Calculated properties

With PBEsol+SOC, we obtain for Nb$_2$CoAl$_3$ in Cmmm, No. 65 (remark: another spin order may be lower) a net moment of 0.59 μB per formula unit.
Calculations on TaMnRuRh in F-43m, No. 216 with DFT (r2SCAN) yield a magnetic moment of 4.90 μB/formula unit.